DFT results

1. YAgCdP$_2$ (space group P3m1, no. 156), gap: HSE06, wavelength: 589, thickness: 500: r2SCAN with independent particles and HSE06's gap, at long wavelengths long-wavelength refractive index (IPA) 3.57, long-wavelength birefringence in the independent-particle approximation 0.054